- Li4Mg in C2/m: rev-vdW-DF2 cell volume V (Z = 2) 205.0 Å³
- tetragonal InTi₃ in No. 139: r²SCAN unit cell volume 145.8 Å³, number of formula units Z 2, volume per atom 18.23 Å³